YFe2Ge2 (I4/mmm) / revTPSS / atomic volume: 16 Å³ per atom
Nb3TeI7 (P3m1), oxygen substitutional on iodine, crystallographic site 3d, (x, y, z) = (0.83, 0.17, 0.74) / r2SCAN+rVV10 with HSE06 band edges / emission linewidth at 300 K for hole capture by the -1 charge state: 0.28 eV
NaVO2F2 (P21) / DFT-r2SCAN / static relative permittivity: 12
Cu5PuBr12 (C2/m) / DFT-HSE06 / calculated bandgap: 0.5 eV
Ba6Gd2W3O18 (R-3m) / DFT-r2SCAN / density-of-states mass of conduction electrons: 5.3 m_0 / effective density of states in the conduction band at 300 K: 3e+20 cm⁻³ / ΔE to next CB (same spin): 0.05 eV / energy separation to the opposite-spin conduction band minimum: 0.02 eV / effective mass of holes: 3.2 m_0 / hole density-of-states effective mass: 3.4 m_0
Ti5Rh6Cu (Immm) / DFT-r2SCAN / titanium 3d density of states at the Fermi energy per eV per titanium atom: 1.01 / rhodium 4d density of states at the Fermi energy per eV per rhodium atom: 0.40 / copper 3d density of states at the Fermi energy per eV per copper atom: 0.14
SnSi2O6 (C2/c), electrons / r2SCAN + SOC / thermoelectric power at 600 K and a carrier density of 1e+18 cm⁻³: -494 μV K⁻¹ / thermoelectric power at 600 K and a carrier density of 1e+19 cm⁻³: -299 μV K⁻¹ / thermoelectric power at 600 K and a carrier density of 1e+20 cm⁻³: -125 μV K⁻¹
2H-MoS2 (P63/mmc), beryllium substitutional on molybdenum / DFT-HSE06 (remark: further charges may be stable) / ZPL (e⁻ capture at q = 0): 1.06 eV / relaxation energy for electron capture in charge state 0: 0.03 eV / emission maximum assuming radiative electron capture by a center of charge 0: 1.03 eV / 300 K emission peak width (FWHM) for capture of a CBM electron by the 0 charge state: 0.09 eV
Cs2Mo5O16 (C2/c) / DFT-r2SCAN / VB1–VB2 splitting: 0.00 eV
double perovskite Sr2ScSbO6 (P21/c) / r2SCAN shifted to the HSE06 gap / direct-transition absorption onset at α = 1 × 10⁴ cm⁻¹: 6.35 eV / calculated blueshift of the absorption onset from the bandgap: 0.65 eV / direct-transition absorption onset at α = 10 × 10⁴ cm⁻¹: 6.65 eV / direct absorption coefficient at 589 nm: 0.00 per μm / theoretical maximum power conversion efficiency of a 0.5 μm thick solar cell from direct absorption: 0.0 %
Sr2Rh (Pnma) / DFT-r2SCAN / free-carrier plasma frequency: 2.65 eV / Fermi velocity vF (rms): 3.73 ×10⁵ m/s / ρλ: 27.8 ×10⁻¹⁶ Ω m² / lowest free-carrier plasma energy: 2.22 eV / maximum Drude plasma frequency: 3.16 eV / ρ × λ (best axis): 20.0 ×10⁻¹⁶ Ω m²
Ca2NbN3 (Cmc21) / DFT-r2SCAN / VB1–VB2 splitting: 0.07 eV
Gd3ReO7 (Cmcm) / DFT-r2SCAN / density-of-states mass of conduction electrons: 6.3 m_0 / effective density of states in the conduction band at 300 K: 3.9e+20 cm⁻³ / ΔE to next CB (same spin): 0.59 eV / effective mass of holes: 3.2 m_0 / hole density-of-states effective mass: 5.5 m_0 / hole effective density of states (Nv) at 300 K: 3.2e+20 cm⁻³
ordered In0.5Al0.5As (R3m), arsenic vacancy defect, 3a site at x = 0, y = 0, z = 0.62, growth conditions giving the lowest defect formation energy / r2SCAN+rVV10 with HSE06 band edges / formation energy with the Fermi level at midgap: 1.83 eV
FrYHgSe3 (Cmcm) / r2SCAN+rVV10 / energy above the convex hull: 0.0 meV per atom / density: 6.57 g/cm^3 / formation energy per atom including spin-orbit coupling: -1.453 eV atom⁻¹
Ta2Sb4O11 (P-1) / DFT-r2SCAN / net spin moment: 0.0 Bohr magnetons per atom